At the DFT-r2SCAN level, CaF8SrZn2 [I-4, No. 82] shows an elastic constant (C16) of 13.6 GPa. According to DFT-r2SCAN, BaS4O13 [C2/c] has an elastic constant (C11) of 34.1 GPa, an elastic constant (C12) of 10.8 GPa, an elastic constant (C13) of 21.8 GPa, an elastic constant (C22) of 30.3 GPa, an elastic constant (C23) of 21.0 GPa and an elastic constant (C33) of 42.4 GPa. According to DFT-r2SCAN, CuMg5Ni4 [P4/mmm, No. 123] has an elastic constant (C11) of 120 GPa, an elastic constant (C12) of 70.8 GPa, an elastic constant (C13) of 81.2 GPa, an elastic constant (C33) of 121 GPa, an elastic constant (C44) of 80.1 GPa and an elastic constant (C66) of 70.6 GPa. At the DFT-r2SCAN level, AgO6Se2Sr [C2/c, No. 15] shows an elastic constant (C44) of 37.1 GPa, an elastic constant (C55) of 15.1 GPa, an elastic constant (C66) of 11.7 GPa, an elastic constant (C15) of 1.5 GPa, an elastic constant (C25) of 9.4 GPa and an elastic constant (C35) of 9.0 GPa. According to DFT-r2SCAN, HfZnGe2 [P4/nmm] has an elastic constant (C11) of 220 GPa, an elastic constant (C12) of 73.0 GPa, an elastic constant (C13) of 77.9 GPa, an elastic constant (C33) of 150 GPa, an elastic constant (C44) of 72.1 GPa and an elastic constant (C66) of 91.2 GPa. At the r²SCAN+U+rVV10 level, Cl7FeTe [P1, No. 1] shows an elastic constant (C24) of 0.0 GPa, an elastic constant (C25) of -0.7 GPa, an elastic constant (C26) of -0.8 GPa, an elastic constant (C34) of 0.6 GPa, an elastic constant (C35) of 0.1 GPa and an elastic constant (C36) of 0.0 GPa. According to DFT-r2SCAN, Mn3Si4Zr2 [P21/c, No. 14] has an elastic constant (C44) of 89.0 GPa, an elastic constant (C55) of 91.9 GPa, an elastic constant (C66) of 120 GPa, an elastic constant (C15) of -20.5 GPa, an elastic constant (C25) of -6.2 GPa and an elastic constant (C35) of 10.4 GPa. According to DFT-r2SCAN, Ge2La2Si [C2/m, No. 12] has an elastic constant (C11) of 143 GPa, an elastic constant (C12) of 31.8 GPa, an elastic constant (C13) of 34.0 GPa, an elastic constant (C22) of 107 GPa, an elastic constant (C23) of 63.7 GPa and an elastic constant (C33) of 122 GPa. At the DFT-r2SCAN level, Ag6AlSb [P4/mmm, No. 123] shows an elastic constant (C11) of 123 GPa, an elastic constant (C12) of 88.6 GPa, an elastic constant (C13) of 80.5 GPa, an elastic constant (C33) of 119 GPa, an elastic constant (C44) of 29.8 GPa and an elastic constant (C66) of 42.1 GPa. According to DFT-r2SCAN, Cr4Ga2CN [P-3m1] has an elastic constant (C11) of 264 GPa, an elastic constant (C12) of 70.1 GPa, an elastic constant (C13) of 85.1 GPa, an elastic constant (C33) of 284 GPa, an elastic constant (C44) of 121 GPa and an elastic constant (C14) of -6.6 GPa. According to r²SCAN+rVV10, Cu(NO3)2·6H2O [P-1, No. 2] has an elastic constant (C11) of 49.0 GPa, an elastic constant (C12) of 27.8 GPa, an elastic constant (C13) of 7.7 GPa, an elastic constant (C22) of 79.6 GPa, an elastic constant (C23) of 16.6 GPa and an elastic constant (C33) of 35.6 GPa. At the DFT-r2SCAN level, BCsNa2O3 [Pmmn, No. 59] shows an elastic constant (C11) of 138 GPa, an elastic constant (C12) of 22.3 GPa, an elastic constant (C13) of 17.4 GPa, an elastic constant (C22) of 93.8 GPa, an elastic constant (C23) of 31.6 GPa and an elastic constant (C33) of 113 GPa. According to DFT-r2SCAN, CuPd2Sc4Zn [R-3m, No. 166] has an elastic constant (C11) of 160 GPa, an elastic constant (C12) of 80.3 GPa, an elastic constant (C13) of 74.0 GPa, an elastic constant (C33) of 165 GPa, an elastic constant (C44) of 36.8 GPa and an elastic constant (C14) of -5.9 GPa. According to DFT-r2SCAN, Sc3SiC [P4/mbm] has an elastic constant (C11) of 228 GPa, an elastic constant (C12) of 63.6 GPa, an elastic constant (C13) of 52.6 GPa, an elastic constant (C33) of 233 GPa, an elastic constant (C44) of 82.1 GPa and an elastic constant (C66) of 105 GPa. According to DFT-r2SCAN, BaIn3Sn2 [C2/m, No. 12] has an elastic constant (C46) of 3.0 GPa. According to r²SCAN+rVV10 and r²SCAN, defect chalcopyrite CdAl2Se4 [I-4] has an elastic constant (C11) of 59.2 GPa, an elastic constant (C12) of 26.8 GPa, an elastic constant (C13) of 35.2 GPa, an elastic constant (C33) of 56.9 GPa, an elastic constant (C44) of 32.3 GPa and an elastic constant (C66) of 27.1 GPa. According to r²SCAN+rVV10, La6PSe5 [C2/m, No. 12] has an elastic constant (C11) of 126 GPa, an elastic constant (C12) of 41.1 GPa, an elastic constant (C13) of 59.8 GPa, an elastic constant (C22) of 125 GPa, an elastic constant (C23) of 59.9 GPa and an elastic constant (C33) of 105 GPa. According to DFT-r2SCAN, O4SZn [I-4, No. 82] has an elastic constant (C11) of 33.1 GPa, an elastic constant (C12) of 2.2 GPa, an elastic constant (C13) of 18.7 GPa, an elastic constant (C33) of 34.1 GPa, an elastic constant (C44) of 12.8 GPa and an elastic constant (C66) of 9.7 GPa. At the DFT-r2SCAN level, Ti2(PO4)3 [R-3c] shows an elastic constant (C11) of 213 GPa, an elastic constant (C12) of 109 GPa, an elastic constant (C13) of 77.3 GPa, an elastic constant (C33) of 79.5 GPa, an elastic constant (C44) of 56.1 GPa and an elastic constant (C14) of -8.2 GPa. According to DFT-r2SCAN, AuLaMgSi2 [I-4m2, No. 119] has an elastic constant (C11) of 167 GPa, an elastic constant (C12) of 42.9 GPa, an elastic constant (C13) of 64.9 GPa, an elastic constant (C33) of 151 GPa, an elastic constant (C44) of 59.6 GPa and an elastic constant (C66) of 46.4 GPa. At the r²SCAN+rVV10 level, C20H30N10P2PtS2 [P-1, No. 2] shows an elastic constant (C45) of -0.7 GPa, an elastic constant (C46) of -2.6 GPa and an elastic constant (C56) of 0.0 GPa. According to DFT-r2SCAN, Mo2Ta5 [C2/m, No. 12] has an elastic constant (C11) of 350 GPa, an elastic constant (C12) of 156 GPa, an elastic constant (C13) of 163 GPa, an elastic constant (C22) of 349 GPa, an elastic constant (C23) of 149 GPa and an elastic constant (C33) of 349 GPa. At the DFT-r2SCAN level, Be8Na5O11Rb [P-1, No. 2] shows an elastic constant (C24) of -2.2 GPa, an elastic constant (C25) of -3.4 GPa, an elastic constant (C26) of -2.2 GPa, an elastic constant (C34) of -7.9 GPa, an elastic constant (C35) of -4.3 GPa and an elastic constant (C36) of 2.1 GPa. According to DFT-r2SCAN, B4OsTm [Pbam, No. 55] has an elastic constant (C11) of 528 GPa, an elastic constant (C12) of 122 GPa, an elastic constant (C13) of 121 GPa, an elastic constant (C22) of 527 GPa, an elastic constant (C23) of 122 GPa and an elastic constant (C33) of 484 GPa.